Computed values

Within HSE06 hybrid DFT, orthorhombic Cs2Pu2Cl7 (space group Cmmm) is found to have a theoretical energy gap for one spin direction of 6.11 eV.